{"formula": "Tm", "sg": "Fm-3m", "xc": "DFT (r2SCAN)", "distance to the convex hull [meV atom⁻¹]": 77, "D(E_F) [per eV per atom]": 1.49, "Sommerfeld constant without mass enhancement [mJ/(mol K²)]": 3.52, "density [g/cm³]": 9.33, "expt.": "Tm (P63/mmc): Sommerfeld coefficient = 19.7 mJ/(mol K²) (low-temperature specific heat), density = 9.32 g/cm³"}
{"formula": "Sr2AgIn5", "sg": "Cmcm", "xc": "DFT (r2SCAN)", "distance to the convex hull [meV atom⁻¹]": 56, "cohesive energy of the solid [eV/atom]": 2.74, "D(E_F) [per eV per atom]": 0.39, "Sommerfeld constant without mass enhancement [mJ/(mol K²)]": 7.28, "density [g/cm³]": 6.27}